| Crystal | Space group | System | Method | Remark | Result |
|---|---|---|---|---|---|
| hcp Re | - | absolute temperature 300 K | DFT-r2SCAN | - | frequency at 50% cumulative lattice thermal conductivity 117 cm-1; frequency at 90% cumulative lattice thermal conductivity 149 cm-1 |
| Zr2FePdSb2 | #122 | - | DFT-r2SCAN | - | me* (DOS) 1.6 m0; effective conduction band density of states (300 K) 5.2e+19 cm⁻³; energy difference between the first and second conduction bands 0.00 eV; hole effective mass mh* 1.8 m0; effective hole mass for density of states calculations 5.3 m0; effective density of states for holes at T = 300 K 3.1e+20 cm⁻³ |
| Mn2CoPd2Ni3 | #25 | neutral nickel vacancy defect (next to 4 Mn, 2 Ni and 6 Pd), 32-atom host supercell | DFT-PBEsol | - | N(E) within ~0.4 eV of EF 1.218 states/eV per atom; spin polarization P close to the Fermi level 3.41 %; total spin magnetic moment of the cell 39.74 μ_B; largest on-site spin moment 3.439 μ_B |
| BaFe(CO3)2 | #2 | - | r2SCAN+U | has imaginary modes; without LO-TO splitting | maximum zone-center phonon frequency (no LO-TO splitting) 1436 cm-1 |